Computed values

| Formula | Space group | Theory | Mn magnetic moment [μB] |
|---|---|---|---|
| monoclinic AgMnF₄ | P2₁/c, #14 | r²SCAN+U | 3.32 |